Simulation summary

Q: What does r²SCAN+rVV10 give for BiSb7 in #6?
A: The energy above hull is 6 meV/atom, the cohesive energy is 2.76 eV/atom, the states at Fermi level is 0.06 per eV per atom, the unenhanced Sommerfeld coefficient is 1.20 mJ/(mol K²), the density is 7.02 g/cm³ and the formation energy with spin-orbit coupling is 0.008 eV/atom.

Task: estimate the DFT-r2SCAN result for Zn2Ag6Ba in #123.
Answer: energy above hull 60 meV/atom, cohesive energy 2.56 eV/atom, states at Fermi level 0.41 per eV per atom, unenhanced Sommerfeld coefficient 8.64 mJ/(mol K²) and density 8.16 g/cm³

Task: estimate the DFT-r2SCAN result for Nb10Ga6C in P-31m.
Answer: energy above hull 0.0 meV/atom, cohesive energy 5.73 eV/atom, states at Fermi level 0.61 per eV per atom, unenhanced Sommerfeld coefficient 24.5 mJ/(mol K²) and density 8.25 g/cm³

Task: estimate the r²SCAN+rVV10 result for MnGeSe3 in R-3.
Answer: energy above hull 50 meV/atom, cohesive energy 3.63 eV/atom, states at Fermi level 0.41 per eV per atom, unenhanced Sommerfeld coefficient 4.75 mJ/(mol K²) and density 5.32 g/cm³

Q: What does r²SCAN+rVV10 give for TiSeS in #10?
A: The energy above hull is 6 meV/atom, the cohesive energy is 4.97 eV/atom, the states at Fermi level is 0.10 per eV per atom, the unenhanced Sommerfeld coefficient is 0.69 mJ/(mol K²) and the density is 4.25 g/cm³.

Task: estimate the DFT-r2SCAN result for Mn9W2Hf in #166.
Answer: energy above hull 168 meV/atom, cohesive energy 4.16 eV/atom, states at Fermi level 0.88 per eV per atom, unenhanced Sommerfeld coefficient 25.0 mJ/(mol K²), density 10.48 g/cm³ and formation energy with spin-orbit coupling 0.122 eV/atom

Task: estimate the DFT-r2SCAN result for In3CuBa in #107.
Answer: energy above hull 36 meV/atom, cohesive energy 3.04 eV/atom, states at Fermi level 0.40 per eV per atom, unenhanced Sommerfeld coefficient 4.70 mJ/(mol K²) and density 6.86 g/cm³

Q: What does DFT-r2SCAN give for Zr4Ta2Ge3C3 in C2/c?
A: The energy above hull is 45 meV/atom, the cohesive energy is 6.90 eV/atom, the states at Fermi level is 0.39 per eV per atom, the unenhanced Sommerfeld coefficient is 11.0 mJ/(mol K²), the density is 8.69 g/cm³ and the formation energy with spin-orbit coupling is -0.809 eV/atom.

Task: estimate the DFT-r2SCAN result for AuMgSc in #189.
Answer: energy above hull 22 meV/atom, cohesive energy 3.70 eV/atom, states at Fermi level 0.79 per eV per atom, unenhanced Sommerfeld coefficient 5.55 mJ/(mol K²), density 7.34 g/cm³ and formation energy with spin-orbit coupling -0.681 eV/atom

Task: estimate the DFT-r2SCAN result for PtRuY2 in #123.
Answer: energy above hull 0.0 meV/atom, cohesive energy 5.90 eV/atom, states at Fermi level 0.25 per eV per atom, unenhanced Sommerfeld coefficient 2.40 mJ/(mol K²), density 9.72 g/cm³ and formation energy with spin-orbit coupling -0.830 eV/atom

Q: What does DFT-r2SCAN give for AlPd6Nb in #123?
A: The energy above hull is 0.0 meV/atom, the cohesive energy is 4.88 eV/atom, the states at Fermi level is 0.20 per eV per atom, the unenhanced Sommerfeld coefficient is 3.84 mJ/(mol K²) and the density is 10.58 g/cm³.

Q: What does DFT-r2SCAN give for In7Ni4La3 in #12?
A: The energy above hull is 43 meV/atom, the cohesive energy is 3.83 eV/atom, the states at Fermi level is 0.57 per eV per atom, the unenhanced Sommerfeld coefficient is 18.6 mJ/(mol K²) and the density is 7.96 g/cm³.

Q: What does DFT-r2SCAN give for Ga8Rh3Sc3 in #71?
A: The energy above hull is 81 meV/atom, the cohesive energy is 4.34 eV/atom, the states at Fermi level is 0.49 per eV per atom, the unenhanced Sommerfeld coefficient is 16.1 mJ/(mol K²) and the density is 7.12 g/cm³.

Q: What does DFT-r2SCAN give for TbB2C2 in #127?
A: The energy above hull is 0.0 meV/atom, the states at Fermi level is 0.18 per eV per atom, the unenhanced Sommerfeld coefficient is 2.10 mJ/(mol K²) and the density is 6.62 g/cm³.

Q: What does DFT-r2SCAN give for ZnPtZr2 in #123?
A: The energy above hull is 111 meV/atom, the cohesive energy is 5.29 eV/atom, the states at Fermi level is 0.73 per eV per atom, the unenhanced Sommerfeld coefficient is 6.92 mJ/(mol K²), the density is 9.97 g/cm³ and the formation energy with spin-orbit coupling is -0.649 eV/atom.

Q: What does DFT-r2SCAN give for Pt2Sc5Te2 in #64?
A: The energy above hull is 0.0 meV/atom, the cohesive energy is 5.26 eV/atom, the states at Fermi level is 0.61 per eV per atom, the unenhanced Sommerfeld coefficient is 12.96 mJ/(mol K²), the density is 7.14 g/cm³ and the formation energy with spin-orbit coupling is -1.253 eV/atom.

Task: estimate the DFT-r2SCAN result for ZrY2 in #12.
Answer: energy above hull 94 meV/atom, cohesive energy 4.55 eV/atom, states at Fermi level 0.85 per eV per atom, unenhanced Sommerfeld coefficient 6.00 mJ/(mol K²) and density 5.04 g/cm³

Task: estimate the r²SCAN+U result for V3CaRb2F12 in #166.
Answer: energy above hull 26 meV/atom, states at Fermi level 0.19 per eV per atom, unenhanced Sommerfeld coefficient 8.3 mJ/(mol K²) and density 3.37 g/cm³

Q: What does DFT-r2SCAN give for Rh3BaGeB in #63?
A: The energy above hull is 84 meV/atom, the cohesive energy is 5.26 eV/atom, the states at Fermi level is 0.33 per eV per atom, the unenhanced Sommerfeld coefficient is 4.68 mJ/(mol K²) and the density is 8.19 g/cm³.

Q: What does DFT-r2SCAN give for MnAc2N4 in #11?
A: The energy above hull is 78 meV/atom, the cohesive energy is 5.25 eV/atom, the states at Fermi level is 0.35 per eV per atom, the unenhanced Sommerfeld coefficient is 5.81 mJ/(mol K²), the density is 8.01 g/cm³ and the formation energy with spin-orbit coupling is -1.041 eV/atom.

Task: estimate the DFT-r2SCAN result for AlGa3In in #12.
Answer: energy above hull 90 meV/atom, cohesive energy 2.81 eV/atom, states at Fermi level 0.31 per eV per atom, unenhanced Sommerfeld coefficient 3.65 mJ/(mol K²) and density 5.80 g/cm³

Q: What does DFT-r2SCAN give for Pt2Y3La in #26?
A: The energy above hull is 11 meV/atom, the cohesive energy is 5.58 eV/atom, the states at Fermi level is 0.86 per eV per atom, the unenhanced Sommerfeld coefficient is 12.18 mJ/(mol K²), the density is 8.45 g/cm³ and the formation energy with spin-orbit coupling is -0.960 eV/atom.

Q: What does DFT-r2SCAN give for Zn7Au4Ag in #2?
A: The energy above hull is 62 meV/atom, the cohesive energy is 2.37 eV/atom, the states at Fermi level is 0.22 per eV per atom, the unenhanced Sommerfeld coefficient is 6.4 mJ/(mol K²), the density is 11.54 g/cm³ and the formation energy with spin-orbit coupling is -0.139 eV/atom.

Task: estimate the DFT-r2SCAN result for Co4Fe3Mn in #123.
Answer: energy above hull 0.0 meV/atom, cohesive energy 4.75 eV/atom, states at Fermi level 0.17 per eV per atom, unenhanced Sommerfeld coefficient 3.20 mJ/(mol K²) and density 8.27 g/cm³